- B19 TiPt (#51): EAM (force field) cell volume (4 atoms) 64.87 Å³
- Pb2HgS3 (#12): DFT (PBEsol) cell volume (12 atoms) 293.6 Å³
- zinc telluride (#181): revPBE cell volume (6 atoms) 168.3 Å³
- Pd5Ni (P4/mmm): r2SCAN meta-GGA cell volume 85.78 Å³, number of formula units Z 1, volume per atom 14.30 Å³
- orthorhombic magnesium germanium nitride: r2SCAN meta-GGA cell volume (Z = 4) 187.8 Å³
- Eu2GeO5 (#15): r2SCAN meta-GGA cell volume (Z = 8) 955.5 Å³
- zinc oxide (#123): rev-vdW-DF2 (remark: doubtful) cell volume 28.81 Å³, number of formula units Z 1
- LiTlTe (#62): r2SCAN+rVV10 cell volume 324.6 Å³, number of atoms in the cell 12
- In4GaAlN6 (#8): revPBE cell volume 354.2 Å³, number of formula units Z 2, volume per atom 14.76 Å³
- PtCu15 (P-6m2): PET-OMAD-S (machine-learned potential) cell volume (16 atoms) 186.0 Å³, volume per atom 11.63 Å³
- CoPbGe (#216): DFT (PBEsol) cell volume 218.9 Å³, number of atoms in the cell 12
- TaInSe2 (P-6m2): SevenNet-l3i5 (machine-learned potential) cell volume (Z = 1) 96.88 Å³
- SnSi2 (#119): r2SCAN meta-GGA cell volume (Z = 4) 295.3 Å³, volume per atom 24.61 Å³
- Na4VSiF12 (#166): MACE-MPA-0 (machine-learned potential) cell volume (hexagonal axes) 731.7 Å³, number of atoms in the cell 54, volume per atom 13.55 Å³
- Ba3SrAu2O (#1): MACE-MPA-0 (machine-learned potential) cell volume 471.7 Å³, number of formula units Z 2, volume per atom 33.69 Å³
- inverse weberite ZnFeF5·2H2O: r2SCAN+U cell volume 522.1 Å³, number of atoms in the cell 52